DFT results

Q: What does r²SCAN give for CuHg₂AlSe₄ [No. 121] (temperature: 300)?
A: The r2SCAN BTE lattice thermal conductivity along c at 300 K is 0.62 W/(m K).

Q: What does r²SCAN give for BeGeN₂ [No. 122] (temperature: 300)?
A: The r2SCAN BTE lattice thermal conductivity along c at 300 K is 88.18 W/(m K).